compound, space group, theory, result
Be23Fe4B4, #166, r²SCAN, unit cell volume (hexagonal axes) 706.8 Å³; number of atoms in the cell 93
ZnTeO4, #13, r2SCAN+D3(BJ)-ATM+SOC, cell volume V 132.8 Å³; number of formula units Z 2; volume per atom 11.07 Å³
Zn7Pt, #225, r²SCAN, volume of the unit cell 448.5 Å³; number of formula units Z 4
KBF4, I-4, GGA-PBE, volume of the unit cell (Z = 2) 185.9 Å³
La5Sb3, #193, GGA-PBE, cell volume V 528.2 Å³; number of atoms in the cell 16
NiPd5Ge2Si, Pm, MACE-MPA-0 (machine-learned potential), unit cell volume 133.7 Å³; number of atoms in the cell 9; volume per atom 14.85 Å³
Sn3Ge2Pb, #44, GGA-PBEsol, unit-cell volume (Z = 2) 376.6 Å³
NbTa2Si, #40, TM, unit cell volume 262.7 Å³; number of atoms in the cell 16
Al5Cu3NiRu, #99, r2SCAN+rVV10, cell volume (10 atoms) 126.9 Å³
ZnSr2GeN, #11, r²SCAN, unit-cell volume 232.7 Å³; number of atoms in the cell 10
Sn2CdHgLi4S8, #6, r2SCAN+rVV10, volume of the unit cell (16 atoms) 359.8 Å³
Mn3V2, #12, r²SCAN, unit cell volume 137.4 Å³; number of formula units Z 2